trigonal Al₂AsSb (space group #156), neutral vacancy on the As sublattice (V_As) (site 2 of 2), 32-atom supercell
functional: rev-vdW-DF2
remark: doubtful: the moment doesn't fit the electron count, so bands are partly filled on this k-mesh
net spin moment of the cell: 0.799 μB
largest spin moment on one atom: 0.042 μB

Cs2NpBr6 (space group Fm-3m), Cl substituting for Br, 1 in 24
functional: HISS
remark: not the ground state
net spin moment of the cell: 12 μB
largest spin moment on one atom: 2.938 μB

cubic CuSc₅S₈ (space group #216), neutral vacancy on the Sc sublattice (V_Sc) (6-fold site), 28-atom supercell
functional: DFT-PBEsol
remark: doubtful
net spin moment of the cell: 0.312 μB
largest spin moment on one atom: 0.058 μB

monoclinic ReCa₂LiO₆ (space group #12), neutral vacancy on the O sublattice (V_O) (2-fold site), 40-atom supercell
functional: MVS
net spin moment of the cell: 0.000 μB
largest spin moment on one atom: 0.686 μB